| formula | symmetry | case | method | remark | result | experiment |
|---|---|---|---|---|---|---|
| tetragonal Cs₂HgO₂(101) covered by rhombohedral Bi₂Te₃(0001) | - | - | r²SCAN+rVV10 | - | ideal work of separation (W_sep) 0.20 J/m^2; minimum distance across the interface d_min 3.83 angstrom; interface dipole (ID) 1.26 eV | - |
| tetragonal ordered K₀.₅Na₀.₅AlGe | P4mm | at p = 6 GPa | PET-OMAD-S (machine-learned potential) | - | lowest zone-center optical phonon frequency (negative if imaginary) 100.5 cm-1 | - |
| amorphous La₂O₃-Ta₂O₅-GeO₂ (33.1 mol% La₂O₃ and 24.4 mol% Ta₂O₅, balance GeO₂) | - | - | r²SCAN+rVV10 | a learned potential made the glass | mass density (ρ) 6.410 g/cm3; Young's modulus E 84.070 GPa; average cation coordination 6.070; average bond length 2.217 angstrom; formation energy E_f -3.031 eV per atom | - |
| corundum-type V2O3 | R-3c | at 6 GPa | PBEsol | - | D(E) averaged from about 0.2 eV below to about 0.2 eV above EF 0.319 states/eV per atom; spin polarisation of the electronic states near the Fermi level 14.68 %; largest single-site spin moment (m_max) 1.001 Bohr magnetons | V2O3 (R-3c) at ambient pressure: ordered moment = 1.2 μB (for V) |
| tetragonal Sr₃Te₂S | I4/mmm | Te-site vacancy (V_Te) | r²SCAN+rVV10 with HSE06 band edges | further charges may be stable | PL band width W(300 K) for electron capture by the +2 state 0.37 eV | - |
| orthorhombic Cu₂SiS₂Te | Imm2 | - | PET-OMat-S+D3(BJ) (machine-learned potential) | - | lowest zone-center optical phonon frequency (negative if imaginary) 62.18 cm-1 | - |
| trigonal K₃UNb₂O₉ | P-3m1 | - | HSE06 | - | theoretical band gap Eg 2.90 eV | - |
| hexagonal Hf₂InN | P6₃/mmc | - | r2SCAN | - | modulus of the indium nuclear quadrupole coupling e²Qq/h 407 MHz; max. NQR freq. (In) 67.8 MHz; principal component of the electric field gradient at the nitrogen site -0.21 ×10²¹ V/m²; nitrogen electric field gradient (EFG) asymmetry parameter 0.00; modulus of the nitrogen nuclear quadrupole coupling e²Qq/h 0.106 MHz; max. NQR freq. (N) 0.080 MHz | - |